First-principles data

| crystal | symmetry | method | result |
|---|---|---|---|
| Al₃RhO₆ | R3, #146 | r2SCAN+rVV10 | unit cell volume (hexagonal axes) 269.4 Å³; number of atoms in the cell 30 |
| Ti₂Mo₅ | C2/m, #12 | PET-OMAD-S (machine-learned potential) | unit cell volume 214.1 Å³; number of formula units Z 2 |
| Bi3InS6 | P21/m | PBEsol | unit cell volume (Z = 2) 472.6 Å³; volume per atom 23.63 Å³ |
| Cs₃PdH₅ | P4/mbm, #127 | r2SCAN | unit cell volume (Z = 2) 419.0 Å³ |
| NaAcPb₂S₄ | I4/mmm, #139 | PET-OMat-S (machine-learned potential) | unit cell volume (Z = 2) 435.2 Å³ |
| Pb₃Sn₂S₃Se₂ | R3m, #160 | PBEsol | unit cell volume (hexagonal axes) 777.4 Å³; number of atoms in the cell 30 |
| Sr₂CaGeI₂ | C2/m, #12 | r2SCAN+rVV10 | unit cell volume (24 atoms) 863.5 Å³; volume per atom 35.98 Å³ |
| Hf₃ZrNb₄N₈ | P6̄m2, #187 | r2SCAN | unit cell volume 178.5 Å³; number of formula units Z 1 |
| LaAu₂Li₂ | I4/mmm, #139 | PBEsol+D3(BJ) | unit cell volume 193.8 Å³; number of formula units Z 2; volume per atom 19.38 Å³ |
| Mg₂HfZrSb₄ | P2/m, #10 | r2SCAN | unit cell volume 205.2 Å³; number of atoms in the cell 8 |
| La3Y2LuSb3Bi3 | Cm | HSE06 | unit cell volume (Z = 2) 786.6 Å³; volume per atom 32.77 Å³ |
| BaAmO₂ | R3̄m, #166 | r2SCAN | unit cell volume (hexagonal axes, 12 atoms) 219.0 Å³ |
| half-Heusler LiCdP | F4̄3m, #216 | RPBE | unit cell volume 238.1 Å³; number of formula units Z 4 |
| Ti₂Br₃ClI₂ | Pm, #6 | rev-vdW-DF2 | unit cell volume 239.5 Å³; number of formula units Z 1 |
| Ta2TiCN2 | P-6m2 | PBEsol | unit cell volume (6 atoms) 63.05 Å³ |
| Li2AgP | P63/mmc | r2SCAN | unit cell volume 123.6 Å³; number of atoms in the cell 8 |
| Ga₂AlNAs₂ | Imm2, #44 | MACE-MPA-0 (machine-learned potential) | unit cell volume 222.5 Å³; number of atoms in the cell 12 |
| Cd2ZnSTe2 | Imm2 | PET-MAD-S 1.6 (machine-learned potential) | unit cell volume 353.0 Å³; number of atoms in the cell 12 |
| UAs | R-3m | r2SCAN | unit cell volume (hexagonal axes, Z = 3) 154.1 Å³ |
| Fe₅CoRh₂ | I4/mmm, #139 | PBEsol | unit cell volume 194.3 Å³; number of formula units Z 2 |
| Mg2PrCu9 | P63/mmc | MACE-MPA-0 (machine-learned potential) | unit cell volume (24 atoms) 364.9 Å³ |
| Mo₃O₅ | P2₁/c, #14 | r2SCAN+U | unit cell volume 753.3 Å³; number of formula units Z 8; volume per atom 11.77 Å³ |
| TaW₄ | R3̄m, #166 | r2SCAN+SOC | unit cell volume (hexagonal axes) 243.9 Å³; number of atoms in the cell 15 |
| Hf₂TiC₂ | R3̄m, #166 | HSEsol | unit cell volume (hexagonal axes) 203.7 Å³; number of atoms in the cell 15 |
| HfNiAuAl | P3̄m1, #164 | PBEsol | unit cell volume (Z = 2) 127.7 Å³ |
| Hf₃C₂N | P3̄m1, #164 | PBEsol | unit cell volume 71.67 Å³; number of formula units Z 1; volume per atom 11.95 Å³ |
| BaS | P6₃/mmc, #194 | r2SCAN+rVV10 | unit cell volume (4 atoms) 128.4 Å³; volume per atom 32.10 Å³ |
| MnGe₃Te₄ | Cmmm, #65 | MACE-MPA-0 (machine-learned potential) | unit cell volume 424.8 Å³; number of formula units Z 2; volume per atom 26.55 Å³ |
| Ba₂Cd₆BiSb | Amm2, #38 | HISS | unit cell volume 595.3 Å³; number of atoms in the cell 20; volume per atom 29.76 Å³ |
| CrGaNb₂O₈ | C2/m, #12 | r2SCAN | unit cell volume 300.7 Å³; number of atoms in the cell 24; volume per atom 12.53 Å³ |
| K2Cd2SnTe4 | C2/m | r2SCAN+SOC | unit cell volume 635.6 Å³; number of atoms in the cell 18; volume per atom 35.31 Å³ |
| ordered W₀.₅Mo₀.₅ | P1̄, #2 | r2SCAN | unit cell volume 252.5 Å³; number of atoms in the cell 16 |